First-principles data

Within PBEsol, Rb₂KAt₃(11-20) surface [P-3m1] (film thickness 10.4 Å) is found to have a surface ionization potential (IP) of 5.14 eV. Ag₃Ga₃Sn [P6₃/mmc] was studied in r²SCAN, where its 450 nm reflectance equals 78 %, its 550 nm reflectance equals 76 %, its 633 nm reflectance equals 80 % and its 650 nm reflectance equals 80 %. WSi [P2₁3] was studied in MACE-MPA-0 (machine-learned potential), where its ΔH_f equals -0.20 eV per atom. AlBNP [Pmm2] was studied in HSE06, where its lowest optical-branch frequency at the BZ center (negative for an imaginary mode) equals 282.1 cm^-1. Within r2SCAN + SOC, Ba5In4Te4S7 [Imm2] is found to have an undoped Seebeck coefficient at 900 K of -556 μV/K. Li₂PbThCl₈ [P-1] was studied in HSE06, where its calculated lowest direct bandgap equals 5.11 eV, its calculated E_gap with SO coupling equals 4.39 eV and its calculated lowest direct bandgap including spin-orbit interaction equals 4.43 eV. C₁₁H₁₈INO [P-1] was studied in r2SCAN+rVV10, where its energy above hull (E_hull) equals 127 meV per atom, its E_coh equals 4.44 eV per atom, its theoretical density equals 1.75 g/cm³ and its ΔE_f with SOC equals -0.187 eV per atom. GdIrGe₂ [Immm] was studied in r²SCAN (remark: metallic, and in good metals electrons carry most of the heat), where its B/G equals 2.14, its v_l equals 4.46 km/s, its transverse sound velocity equals 2.39 km/s, its Debye sound velocity v_D equals 2.67 km/s, its Debye temperature equals 297 K and its κ_min equals 0.72 W m⁻¹ K⁻¹. Rb₃PaTe₄ [Cmmm] was studied in r2SCAN+rVV10, where its Pa–Te nearest-neighbor distance equals 2.92 Å and its Rb–Te nearest-neighbor distance equals 3.52 Å. Cr₂Pd₉Te [P4/mmm] was studied in r²SCAN, where its shear modulus G equals 41.7 GPa, its Young's modulus equals 115 GPa, its lateral contraction ratio ν equals 0.38, its theoretical density equals 10.7 g/cm³, its K equals 159 GPa and its A^U equals 1.1. Within r2SCAN+rVV10, Mn2Zr3Se8 [C2/m] is found to have a band-gap shift per unit pressure of -98.8 meV/GPa, a calculated change in band gap per unit volumetric strain of 4.27 eV, a calculated derivative of the smallest direct gap with respect to ln V of 3.69 eV, a log-log slope of magnetic moment versus volume of 0.13 and a K of 43.2 GPa. Within AM05, double perovskite Y₂CoMnO₆(010) surface (film thickness 11.1 Å) (remark: doubtful: it includes the strain energy of another functional's geometry) is found to have a surface energy γ of 1.40 J/m^2. Within r²SCAN, Mg₂Rh₂AgZn₅ [P4/mbm] is found to have a CIE L* of 81, a CIELAB a* (+ red, − green) of 3, a b* coordinate in CIELAB colour space of 11 and a C* (CIELAB color) of 11. Within r2SCAN shifted to the HSE06 gap, KLiHfO₃ [Cmcm] is found to have an absorption threshold for vertical transitions at α = 1 μm⁻¹ of 6.17 eV, a calculated onset–gap separation (E_onset − E_gap) of 0.36 eV, an absorption threshold for vertical transitions at α = 10 μm⁻¹ of 6.42 eV, a direct optical absorption coefficient α at λ = 589 nm of 0.00 per μm and an ideal solar cell efficiency η (thickness L = 0.5 μm, direct absorption) of 0.0 %. Mobile holes (h⁺) in double perovskite NaLa₂TaO₆ was studied in HSE06 + SOC, where its peak relaxation-time-normalized power factor at 300 K equals 15 ×10¹⁰ W/(m K² s), its peak relaxation-time-normalized power factor at 600 K equals 16 ×10¹⁰ W/(m K² s) and its peak relaxation-time-normalized power factor at 900 K equals 16 ×10¹⁰ W/(m K² s). Within r²SCAN, Na2Sn(BO3)2 [R-3] is found to have a band-gap shift per unit pressure of 52.7 meV/GPa, a calculated change in band gap per unit volumetric strain of -4.80 eV, a calculated derivative of the smallest direct gap with respect to ln V of -4.69 eV and a K of 91.1 GPa.